Calculated properties

| Formula | Symmetry | Theory | Remark | Result |
|---|---|---|---|---|
| VSTe | P2/m | DFT-LDA | - | magnetic moment 0.00 μB/formula unit |
| Cu3Au-type Zr3In | - | r2SCAN meta-GGA | - | magnetic moment per formula unit 0.00 μB |
| hexagonal Sc5Hf3 | P-6m2, #187 | DFT (PBEsol) | - | magnetic moment per formula unit 0.00 μB |
| trigonal SnReSe4 | P-3m1, #164 | DFT (PBE) | another spin order may be lower | magnetic moment 0.92 μB per formula unit |
| monoclinic Cs2Se3S2 | Cm, #8 | r2SCAN+rVV10 | - | net moment 0.00 μB/formula unit |
| orthorhombic FeCoPtNi | Pmmm, #47 | DFT-LDA | - | net magnetic moment 5.56 μB per formula unit |
| tetragonal SrLa2FeCrO7 | P4_2nm, #102 | r2SCAN+U | - | magnetic moment 0.00 μB/formula unit |
| Ni4TeS7 | R3 | r2SCAN meta-GGA | - | net magnetic moment 0.00 μB per formula unit |
| tetragonal ScRhNi2 | P4/mmm, #123 | MS-B86bl | - | total magnetic moment 1.00 μB per formula unit |
| trigonal Y3Cl7 | P3m1, #156 | r2SCAN+D4 | - | magnetic moment 0.00 μB per formula unit |
| monoclinic Lu2CoSi4O12 | C2/m, #12 | PBE+U | another spin order may be lower | total magnetic moment per formula unit 3.00 μB |
| monoclinic MnFeAu4Pd3 | Cm, #8 | HSE06 hybrid DFT | another spin order may be lower | net moment m per formula unit 8.43 μ_B |
| orthorhombic Sr5Sn2P6 | Pbam, #55 | r2SCAN meta-GGA | - | net moment m per formula unit 0.00 μ_B |
| Ca3Co7Ni2B6 | Cmmm | r2SCAN meta-GGA | - | magnetic moment 0.00 μB per formula unit |
| orthorhombic ZrTi2Sb | Cmcm, #63 | r2SCAN meta-GGA | - | total magnetic moment 0.00 μB/formula unit |
| rhombohedral MgCrO4 | R-3c, #167 | r2SCAN0 | - | total spin moment 0.00 μB/formula unit |